GaZn2AgO4 [Aem2] by SevenNet-0 (machine-learned potential) => isotropic aggregate V_S 2.230 km s⁻¹, Debye temperature from elastic constants 316.7 K